{"compound": "TiZrGe2O8", "space_group": "I-4", "system": "under biaxial strain of +2.4% in the (001) plane", "method": "HSE", "calculated band gap Eg [eV]": 3.98}
{"compound": "(001)-oriented Al8Cu2Co surface", "space_group": "C2/m", "system": "slab thickness = 9.9 Å", "method": "HSE", "calculated band gap Eg [eV]": 0.00}
{"compound": "Nb3PdS6", "space_group": "P6322", "method": "r²SCAN", "calculated band gap Eg [eV]": 0.00}
{"compound": "Ga2Be6Cd27S35", "space_group": "P1", "method": "r2SCANh", "calculated band gap Eg [eV]": 0.95}